First-principles data

1. Cs3AuBr2 in I4/mmm: PET-MAD-S 1.6+D3(BJ) (machine-learned potential) heat of formation -1.5 eV/atom
2. orthorhombic-I hafnium oxide, oxygen vacancy, 8c lattice site at (0.0, 0.02, 0.74) in reduced coordinates: r²SCAN with HSE06 band edges (remark: further charges may be stable) ε(+/2+) − Ev 3.77 eV, Ec − ε(+/2+) 2.20 eV, ε(0/+) − Ev 3.90 eV, Ec − ε(0/+) 2.07 eV, ε(−/0) − Ev 5.40 eV, Ec − ε(−/0) 0.57 eV